First-principles data

Compound; Space group; Case; Method; Remark; Result
CaMgAu6; P4/mmm; -; r2SCAN; -; "energy above the hull (EAH) 75 meV/atom; cohesive energy E_c 3.48 eV per atom; electronic density of states at the Fermi level N(E_F) 0.33 per eV per atom; unrenormalised electronic heat capacity coefficient 6.32 mJ/(mol K²); D_calc 14 g/cm³; formation energy E_f calculated with spin–orbit coupling (SOC) -0.447 eV per atom"
Sr2AgAl7; P-4m2; -; r2SCAN; -; "energy above the hull (EAH) 19 meV/atom; cohesive energy E_c 3.43 eV per atom; electronic density of states at the Fermi level N(E_F) 0.25 per eV per atom; unrenormalised electronic heat capacity coefficient 5.9 mJ/(mol K²); D_calc 3.56 g/cm³"
GaRuCd; #63; -; PBEsol+DMFT; -; Sommerfeld parameter γ 3.213 mJ/(mol K²)
Ir2Ti2Ca; #139; -; PBEsol+DMFT; -; Sommerfeld parameter γ 10.830 mJ/(mol K²)
Ta9Te8; #1; -; r2SCAN; -; "energy above the hull (EAH) 71 meV/atom; cohesive energy E_c 5.57 eV per atom; electronic density of states at the Fermi level N(E_F) 0.39 per eV per atom; unrenormalised electronic heat capacity coefficient 15.8 mJ/(mol K²); D_calc 10.79 g/cm³; formation energy E_f calculated with spin–orbit coupling (SOC) -0.281 eV per atom"
Ba3Ti2MoO9; C2/m; -; r2SCAN+U; -; "phonon entropy S_ph(50 K) 20 J/(mol K); phonon entropy S_ph(100 K) 81 J/(mol K); phonon entropy S_ph(200 K) 216 J/(mol K); phonon entropy S_ph(298 K) 328 J/(mol K); phonon entropy S_ph(600 K) 561 J/(mol K); phonon entropy S_ph(1000 K) 746 J/(mol K)"
ZrPd2In; Fm-3m; -; r2SCAN; -; "minimum optical phonon frequency ω_min at the Γ point (imaginary modes negative) 80.28 cm^-1; coefficient of linear expansion at 300 K averaged over the three principal axes 13.10 ppm/K; Grüneisen parameter at 300 K 2.611; C_P(T = 300 K) 101.68 J/(mol K); S(298.15 K) 173.20 J/(mol K)"
In3CuSc12; #123; -; r2SCAN; -; "energy above the hull (EAH) 71 meV/atom; cohesive energy E_c 3.97 eV per atom; electronic density of states at the Fermi level N(E_F) 0.74 per eV per atom; unrenormalised electronic heat capacity coefficient 28.0 mJ/(mol K²); D_calc 4.38 g/cm³"
CoY2Si2 (010); #12; 4.1 Å film; PBEsol+DMFT; -; Sommerfeld parameter γ 16.485 mJ/(mol K²)
Mn2FeS4; Imma; -; r2SCAN; -; "energy above the hull (EAH) 63 meV/atom; cohesive energy E_c 4.09 eV per atom; electronic density of states at the Fermi level N(E_F) 0.27 per eV per atom; unrenormalised electronic heat capacity coefficient 4.34 mJ/(mol K²); D_calc 3.76 g/cm³"
B10Co55Fe25Ti10 metallic glass; -; -; r2SCAN; a learned potential made the glass; "vibrational entropy S_vib at 300 K 3.32 k_B per atom; E_ZPE 42.1 meV/atom"
In8Ag8OTe7Se8; #5; -; r2SCAN, harmonic, at constant volume; -; constant-volume heat capacity at 298 K (r2SCAN, harmonic approximation) 771 J/(mol K)